DFT results

DFT-r2SCAN run on V3Cr7 (C2/m) finished: mean Bader charge (V) = 0.46 e, mean Bader charge (Cr) = -0.20 e
r2SCAN+rVV10 run on SbP₂ (C2/m) finished: mean Bader charge (Sb) = 0.26 e, mean Bader charge (P) = -0.13 e
r2SCAN+U run on Sr₃Mo₂O₇ (Immm) finished: mean Bader charge (Sr) = 1.61 e, mean Bader charge (Mo) = 2.30 e, mean Bader charge (O) = -1.35 e
r2SCAN+U run on Ca2CuRuO6 (P21/c) finished: mean Bader charge (Ca) = 1.61 e, mean Bader charge (Cu) = 1.37 e, mean Bader charge (Ru) = 2.13 e, mean Bader charge (O) = -1.12 e
r2SCAN+rVV10 run on PdGa2I4Br2Cl2 (C2/m) finished: mean Bader charge (Pd) = 0.22 e, mean Bader charge (Ga) = 1.31 e, mean Bader charge (I) = -0.16 e, mean Bader charge (Br) = -0.51 e, mean Bader charge (Cl) = -0.59 e
DFT-r2SCAN run on CrFeRu₂ (Amm2) finished: mean Bader charge (Cr) = 0.68 e, mean Bader charge (Fe) = 0.23 e, mean Bader charge (Ru) = -0.46 e
DFT-r2SCAN run on Sr₃Ga₂(SeO₃)₆ (R3̄c) finished: mean Bader charge (Sr) = 1.71 e, mean Bader charge (Ga) = 2.07 e, mean Bader charge (Se) = 2.04 e, mean Bader charge (O) = -1.19 e
DFT-r2SCAN run on Rh₂CuZn (P4/mmm) finished: mean Bader charge (Rh) = -0.34 e, mean Bader charge (Cu) = 0.20 e, mean Bader charge (Zn) = 0.48 e